Crystal & Space group & Functional & Remark & Result & experimental value \\
\hline
CdK2SbH & #11 & r²SCAN+rVV10 & - & ΔE_hull 2 meV/atom; crystal binding energy relative to isolated atoms 2.10 eV per atom; ρ 3.70 g/cm³; heat of formation with spin-orbit effects included -0.436 eV per atom & - \\
InMnLa3S7 & #173 & r2SCAN & - & ΔE_hull 0.0 meV/atom; crystal binding energy relative to isolated atoms 5.11 eV per atom; ρ 4.69 g/cm³ & - \\
GdAg3P2S8 & C2/c & r2SCAN & - & ΔE_hull 0.0 meV/atom; crystal binding energy relative to isolated atoms 3.75 eV per atom; ρ 4.23 g/cm³ & - \\
C10H13ClN6O3 & #2 & r²SCAN+rVV10 & - & ΔE_hull 224 meV/atom; crystal binding energy relative to isolated atoms 4.70 eV per atom; ρ 1.65 g/cm³ & - \\
BaPdPuS3 & P21/m & r2SCAN & - & ΔE_hull 0.0 meV/atom; crystal binding energy relative to isolated atoms 4.86 eV per atom; ρ 6.85 g/cm³; heat of formation with spin-orbit effects included -1.823 eV per atom & - \\
AlMgFrF6 & #74 & r2SCAN & - & ΔE_hull 0.0 meV/atom; ρ 5.00 g/cm³; heat of formation with spin-orbit effects included -3.739 eV per atom & - \\
Ba6PuO8 & Fm-3m & r²SCAN+U & - & ΔE_hull 20 meV/atom; ρ 6.13 g/cm³ & - \\
RhNpRuO6 & P-31c & r2SCAN & - & ΔE_hull 80 meV/atom; crystal binding energy relative to isolated atoms 5.57 eV per atom; ρ 8.69 g/cm³; heat of formation with spin-orbit effects included -1.914 eV per atom & - \\
ZrCrCuS4 & #10 & r2SCAN & - & ΔE_hull 85 meV/atom; crystal binding energy relative to isolated atoms 4.71 eV per atom; ρ 4.36 g/cm³ & - \\
C17H12BrFN2O2 & #2 & r²SCAN+rVV10 & - & ΔE_hull 270 meV/atom; crystal binding energy relative to isolated atoms 5.23 eV per atom; ρ 1.71 g/cm³ & - \\
Ca2Cu(Te2O4F2)(TeO3)2 & P-1 & r2SCAN & - & ΔE_hull 42 meV/atom; crystal binding energy relative to isolated atoms 4.28 eV per atom; ρ 4.53 g/cm³; heat of formation with spin-orbit effects included -1.774 eV per atom & - \\
Ga2PdBr6Cl2 & #12 & r²SCAN+rVV10 & - & ΔE_hull 0.0 meV/atom; crystal binding energy relative to isolated atoms 2.88 eV per atom; ρ 4.05 g/cm³ & - \\
PuScLi2Te4 & #10 & r²SCAN+rVV10 & - & ΔE_hull 25 meV/atom; crystal binding energy relative to isolated atoms 3.98 eV per atom; ρ 6.08 g/cm³; heat of formation with spin-orbit effects included -1.318 eV per atom & - \\
ErBa3Sb3 & #15 & r²SCAN+rVV10 & 4f levels left out & ΔE_hull 0.0 meV/atom; ρ 5.87 g/cm³; heat of formation with spin-orbit effects included -1.322 eV per atom & - \\
LaCaLiS3 & #62 & r2SCAN & - & ΔE_hull 49 meV/atom; crystal binding energy relative to isolated atoms 4.95 eV per atom; ρ 3.57 g/cm³ & - \\
AcOBr & #129 & r2SCAN & - & ΔE_hull 0.0 meV/atom; crystal binding energy relative to isolated atoms 5.87 eV per atom; ρ 7.61 g/cm³; heat of formation with spin-orbit effects included -3.302 eV per atom & density 7.9 g/cm³ (tetragonal, 298 K) \\